## Ir<sub>2</sub>Cd<sub>3</sub>H<sub>12</sub> (iridium cadmium hydride) (space group No. 1), 193Ir Mössbauer spectrum
r²SCAN results
average Mössbauer isomer shift (IS) referenced to iridium metal: 0.32 mm/s

## Nb-Ir-Al compound NbIr<sub>5</sub>Al<sub>4</sub> (space group No. 123), 193Ir Mössbauer spectrum
r²SCAN results
average Mössbauer isomer shift (IS) referenced to iridium metal: -0.07 mm/s

## Ca2Ir4Ge3Sb (space group P-4m2), 193Ir Mössbauer spectrum
r²SCAN results
average Mössbauer isomer shift (IS) referenced to iridium metal: 0.03 mm/s

## IrSi<sub>3</sub>As<sub>2</sub> (space group No. 1), 193Ir Mössbauer spectrum
r²SCAN results
average Mössbauer isomer shift (IS) referenced to iridium metal: 0.03 mm/s